First-principles data

crystal	symmetry	system	functional	remark	result
BaCo(SO₄)₂	R3̄	-	r²SCAN+U	the magnetic order is undecided	net magnetization 0.25 μB/atom
LiP₅	Pna2₁	mobile electrons	r²SCAN+SOC	-	maximum S²σ/τ at 300 K 12 ×10¹⁰ W/(m K² s); maximum S²σ/τ at 600 K 29 ×10¹⁰ W/(m K² s); maximum S²σ/τ at 900 K 46 ×10¹⁰ W/(m K² s)